| compound | space group | theory | remark | result |
|---|---|---|---|---|
| tungsten rhenium cobalt boride (WRe3Co2B3) | Amm2 | r²SCAN | - | unit cell volume 191.0 Å³; number of atoms in the cell 18; volume per atom 10.61 Å³ |
| cubic perovskite SrRuO3 | - | CHGNet 0.3.0 (machine-learned potential) | - | unit cell volume (Z = 1) 63.20 Å³; volume per atom 12.64 Å³ |
| ordered Si0.5Ge0.25Sn0.25 | Pmm2 | SOGGA11 | - | unit cell volume 190.5 Å³; number of atoms in the cell 8 |
| stannite-type Cu2CdSnS4 | - | LDA | - | unit cell volume 320.9 Å³; number of formula units Z 2 |
| sodium silver cadmium chloride (NaAgCdCl4) | Imma | r2SCAN+rVV10 | - | unit cell volume 687.7 Å³; number of formula units Z 4 |
| Pr2S3F | P2/m | r²SCAN | - | unit cell volume (Z = 2) 258.6 Å³; volume per atom 21.55 Å³ |
| intermetallic YZn4 | I4/mmm | r²SCAN | - | unit cell volume (Z = 2) 176.7 Å³ |
| GeSb2Te4 | I-4m2 | LDA | - | unit cell volume (Z = 2) 416.9 Å³ |
| Rb4CaY2HfO8 | Cmce | r2SCAN+rVV10 | - | unit cell volume 1041 Å³; number of atoms in the cell 64 |
| LaPSe | Pnma | r2SCAN+rVV10 | - | unit cell volume 288.7 Å³; number of atoms in the cell 12; volume per atom 24.06 Å³ |
| rock-salt TiC | Fm-3m | GGA-PBEsol | - | unit cell volume (Z = 4) 79.21 Å³; volume per atom 9.901 Å³ |
| MgSc8In22TcS48 | R3 | r²SCAN | - | unit cell volume (hexagonal axes, Z = 3) 5246 Å³ |
| TaV5Rh2 | P-4m2 | r²SCAN | - | unit cell volume (8 atoms) 112.6 Å³ |
| WSSe | P-6m2 | r2SCAN+rVV10 | - | unit cell volume (Z = 2) 116.0 Å³; volume per atom 19.34 Å³ |
| magnesium zinc oxide (Mg2ZnO3) | P-3m1 | PET-MAD-S 1.6 (machine-learned potential) | - | unit cell volume (Z = 1) 56.71 Å³ |
| hcp Ag | P6_3/mmc | GGA-PBEsol | - | unit cell volume (2 atoms) 33.23 Å³; volume per atom 16.62 Å³ |
| Co7Ir | Fm-3m | r²SCAN | - | unit cell volume 368.3 Å³; number of atoms in the cell 32 |
| PoSe2 | C2/m | r2SCAN+rVV10 | - | unit cell volume (Z = 2) 175.4 Å³ |
| Ba4O(IO6)(OH) | Amm2 | r2SCAN+rVV10 | - | unit cell volume 458.6 Å³; number of formula units Z 2 |
| intermetallic Zr3Ti2Pt | Cmmm | PET-OMat-S (machine-learned potential) | - | unit cell volume (Z = 2) 235.0 Å³ |
| Ga6Sb5Bi | P-4m2 | r²SCAN | - | unit cell volume (Z = 1) 352.1 Å³ |
| SrScPt2Ga2 | P-3m1 | SevenNet-l3i5 (machine-learned potential) | - | unit cell volume (6 atoms) 127.1 Å³ |
| strontium manganese oxide (Sr2Mn2O5) | Pbam | GGA-PBEsol | not the ground state | unit cell volume (Z = 2) 225.1 Å³ |
| NaAlSi2O6 jadeite | - | GGA-PBE | - | unit cell volume 416.5 Å³; number of atoms in the cell 40 |
| intermetallic YbRhIn4 | Pmma | r²SCAN | - | unit cell volume 271.8 Å³; number of atoms in the cell 12; volume per atom 22.65 Å³ |
| GeTe | P6_3/mmc | rVV10 | - | unit cell volume (Z = 2) 115.4 Å³; volume per atom 28.86 Å³ |
| CsCrV2O7 | P2/c | r2SCAN+U | - | unit cell volume 293.3 Å³; number of formula units Z 2 |
| intermetallic AuIn2 | Fm-3m | HISS | - | unit cell volume 280.3 Å³; number of formula units Z 4 |
| KBa2SbO | P4/mmm | SCAN | - | unit cell volume 153.3 Å³; number of formula units Z 1 |
| V2Se3SH2 | Pm | rev-vdW-DF2 | - | unit cell volume (Z = 1) 116.5 Å³; volume per atom 14.56 Å³ |
| Pb4SeSTe2 | P4/mmm | PET-OMat-S (machine-learned potential) | - | unit cell volume 257.6 Å³; number of formula units Z 1 |
| barium tin sulfide (BaSn2S4) | Pnma | r2SCAN+rVV10 | - | unit cell volume 878.1 Å³; number of formula units Z 4 |